DFT results

At the DFT (PBEsol) level, ZrAu2 (I4/mmm) shows an energy of formation of -0.64 eV per atom. At the r²SCAN+rVV10 level, K3Cu3P2 (R-3m) shows a density of 3.40 g/cm³, an energy above competing phases of -40 meV/atom and a cohesive energy of 3.18 eV/atom. According to r²SCAN+rVV10, BaIn2Br4 (Pmmn) has a mean electron mass of 0.60 electron masses. According to r2SCAN meta-GGA, Ti2Cd5Al2B2 (P-6m2) has a bulk modulus of 76 GPa. At the DFT-LDA level, NbIr2Al (P4/mmm) shows a lowest optical phonon at the zone centre (negative if imaginary) of 106.8 cm⁻¹. At the r2SCAN meta-GGA level, CsLuF4 (P4/nmm) shows a calculated band gap of 6.19 eV. According to DFT (PBEsol), ThVB4 (Pbam) (remark: the magnetic order is undecided) has a net moment of 0.02 μB per atom. According to r²SCAN+rVV10, Cs6AgSbTe (Imm2) has a density of 3.66 g/cm³, an energy above competing phases of 88 meV/atom and a cohesive energy of 2.05 eV/atom. According to DFT (PBEsol), ZnTe (at 2 GPa) has an elastic constant C44 of 32.95 GPa, a Poisson's ratio (Hill average) of 0.323, a longitudinal speed of sound in a polycrystal of 3.955 km/s, a transverse speed of sound in a polycrystal of 2.021 km/s and an elastic Debye temperature of 224.9 K. In experiments on ZnTe (F-43m) at ambient pressure, the Poisson's ratio is 0.3 and the longitudinal speed of sound is 3.8 km/s (298 K). In experiments on ZnTe (cubic, F-43m) at ambient pressure, the C44 is 30.8 GPa. In experiments on ZnTe (zincblende, F-43m) at ambient pressure, the Debye temperature is 223 K (from elastic constants, low-temperature limit). According to Slack's formula on r²SCAN's elastic constants, CsBrF (I4/mmm) has a lattice thermal conductivity at 300 K by Slack's formula of 0.6 W/(m K). At the PET-MAD, quasi-harmonic to first order (on a structure that the potential relaxed and DFT didn't) level, CaPbLaF7 (Imm2) shows a mean linear thermal expansion at 300 K by a learned potential of 26.9 10⁻⁶/K, a mean Grüneisen parameter at 300 K by a learned potential of 2.74, a thermal expansion along a at 300 K by a learned potential of 28.7 10⁻⁶/K, a thermal expansion along b at 300 K by a learned potential of 19.2 10⁻⁶/K and a thermal expansion along c at 300 K by a learned potential of 32.9 10⁻⁶/K. At the PBE+D3(BJ) level, NbSn3Se8 (P-6m2) (+1.2% uniaxial strain along [11-20]) shows a volume of 23.5 Å³ per atom.